WPd<sub>2</sub> (Immm), +3% (001) biaxial strain by r2SCAN => longest Pd bond length in the first coordination shell 2.835 angstrom, lattice strain Δd/d<sub>0</sub> of the (001) planes -1.901 %